formula  space group  theory  result
arsenic(II) sulfide  #19  r2SCAN+rVV10  mean electron effective mass 0.97 electron masses
InNbO4  F-43m  DFT-PBEsol  shear modulus (Hill average) 10.13 GPa; Young's modulus (Hill average) 29.09 GPa; elastic constant C11 82.67 GPa; elastic constant C12 71.31 GPa; elastic constant C44 14.92 GPa
TiRhTe₄  #12  r2SCAN+rVV10  permittivity at 633 nm (ε1) 7.1; permittivity at 633 nm (ε2) 16
BaLaCuO₅B  #100  DFT-r2SCAN  mean electron effective mass 0.99 electron masses